DFT results

Formula; Space group; Case; Theory; Result
La6RuIr; R-3; -; r2SCAN meta-GGA; "La-site Vzz -7.35 ×10²¹ V/m²; asymmetry parameter of the electric field gradient at La 0.31; absolute value of the nuclear quadrupole coupling constant of lanthanum 36.6 MHz; highest nuclear quadrupole resonance frequency of lanthanum 7.77 MHz; Ru-site Vzz 0.25 ×10²¹ V/m²; asymmetry parameter of the electric field gradient at Ru 0.00"
AgIn3Se5; Cm; -; r2SCAN+rVV10; "ρ 5.64 g cm⁻³; decomposition energy (negative if stable) 26 meV atom⁻¹; cohesive energy 3.31 eV/atom"
TaNbCuAl3; R3m; -; DFT (PBEsol); formation energy per atom -0.4 eV/atom
Ag7Te2Se2; Cm; -; r2SCAN meta-GGA; ρ 7.31 g cm⁻³
CuHg2AlSe4; I-4; neutral Cu vacancy defect (Vac_Cu), in the copper-rich limit; r2SCAN+rVV10; formation energy E_f 0.4 eV
Sc2Zr2Ir3; R-3m; -; r2SCAN meta-GGA; volume per atom 19 Å^3/atom
Zr2Co3Si; P63/mmc; -; r2SCAN meta-GGA; "single-crystal elastic constant C11 367 GPa; single-crystal elastic constant C12 95.9 GPa; single-crystal elastic constant C13 123 GPa; single-crystal elastic constant C33 339 GPa; single-crystal elastic constant C44 57.5 GPa"
Nb3MoO8 (1 1 0); Cm; -; r2SCAN+U+rVV10; surface energy σ 0.9 J/m^2